Calculated properties

the I4̄2d AgAlS₂(103)/I4̄2d AgGaS₂(103) interface, coincidence cell 4 was studied in r2SCAN+rVV10 (remark: not checked against measurements), where its band offset VBM(AgAlS₂) − VBM(AgGaS₂) equals -0.30 eV and its band offset CBM(AgAlS₂) − CBM(AgGaS₂) equals 0.64 eV.